Calculated properties

formula; symmetry; functional; largest atomic magnetic moment [μ_B]; spontaneous magnetization [T]; magnitude of the spin polarisation P at the Fermi energy [%]; energy change from FM to the most stable non-FM ordering [meV per magnetic atom]
Ti2VO6; P42/mnm; DFT (PBE); 0.70; 0.12; 100; 14